tetragonal MnLuGe [#129] by r2SCAN meta-GGA → unit cell volume 112.8 Å³, number of atoms in the cell 6